DFT results

## Ti4WN5 in I4/m, #87
DFT-r2SCAN results
magnetic moment: 0.00 μB/formula unit

## AlZrF6 in Fm-3m, #225
DFT-PBE results
magnetic moment: 1.00 μB/formula unit

## CoNi4Zn3 in P4/mmm, #123
DFT-r2SCAN results
magnetic moment: 0.00 μB/formula unit

## Ba7BiS5 in Cmcm, #63
r2SCAN+rVV10 results
magnetic moment: 0.95 μB/formula unit

## CaCuSbF in P4/nmm
r2SCAN+rVV10 results
magnetic moment: 0.00 μB/formula unit

## BeSbF5 in P2_1, #4
r2SCAN+rVV10 results
magnetic moment: 0.00 μB/formula unit

## BaBi3 in Pm-3m, #221
r2SCAN+rVV10 results
magnetic moment: 0.00 μB/formula unit

## Li3PCl6 in R3, #146
r2SCAN+rVV10 results
magnetic moment: 0.00 μB/formula unit

## La3Fe2AlO9 in Cmmm
LAK results
remark: another spin order may be lower
magnetic moment: 9.76 μB/formula unit

## Pb4ZnTiNb2O12 in Pm
DFT-r2SCAN results
magnetic moment: 0.00 μB/formula unit

## TmAl2Ge2 in P6_3/mmc, #194
DFT-r2SCAN results
remark: 4f moments left out
magnetic moment: 0.00 μB/formula unit

## WC-type ZrS
r2SCAN+rVV10 results
magnetic moment: 0.00 μB/formula unit